{"formula": "cubic Co3Ge", "sg": "Pm-3m, #221", "xc": "HSE", "total spin moment per formula unit [μB]": 5.00}